First-principles data

## Ag2Pt3Se8 (space group No. 12)
r2SCAN meta-GGA results
Ag 4d projected DOS at the Fermi level (states/eV per Ag atom): 0.19
Pt 5d projected DOS at the Fermi level (states/eV per Pt atom): 0.19
Se 4p projected DOS at the Fermi level (states/eV per Se atom): 0.57

## Ca2PdSn (space group Amm2)
r2SCAN meta-GGA results
CIELAB lightness: 77
CIELAB a*: 5
colour coordinate b*: -2
CIELAB chroma: 5

## TiCu2 (space group No. 191), on the lattice of TiAg2
rMS-RPBEl results
density of states within about 0.2 eV of the Fermi energy: 0.943 states/eV per atom
mean Fermi velocity ⟨v_F⟩: 3.400 10⁵ m/s

## NiAs-type TiS(10-11), S termination above Ti and, on the other side, Ti termination above S
r2SCAN meta-GGA results
surface energy averaged over both terminations: 1.37 J m⁻²
directionally averaged mean tensile surface stress f: 0.3 N/m

## Sr4PbO6 (space group No. 167)
r2SCAN meta-GGA results
formation energy: -2.5 eV/atom

## K2WCl6 (space group No. 139)
r2SCAN meta-GGA results
largest atom-resolved magnetic moment: 1.17 μB
volume magnetization μ_0M: 0.00 T

## Y5In4Ga (space group No. 123)
r2SCAN meta-GGA results
11 component of the elastic stiffness tensor in Voigt notation: 80.1 GPa
12 component of the elastic stiffness tensor in Voigt notation: 51.7 GPa
13 component of the elastic stiffness tensor in Voigt notation: 57.4 GPa
33 component of the elastic stiffness tensor in Voigt notation: 71.7 GPa
44 component of the elastic stiffness tensor in Voigt notation: 48.3 GPa
66 component of the elastic stiffness tensor in Voigt notation: 50.5 GPa

## ScAlN2 (space group No. 166), -2.4% uniaxial strain along [11-20]
DFT (PBEsol) results
lowest ω_opt(Γ) (< 0 if imaginary): 209.1 1/cm
mean κ_lat (T = 300 K): 30.04 W/(m K)
lattice contribution to the thermal conductivity normal to the c axis at 300 K: 30.57 W/(m K)
c-axis component of the lattice thermal conductivity tensor at 300 K: 28.98 W/(m K)
average κ_L at 300 K (isotopically pure): 30.05 W/(m K)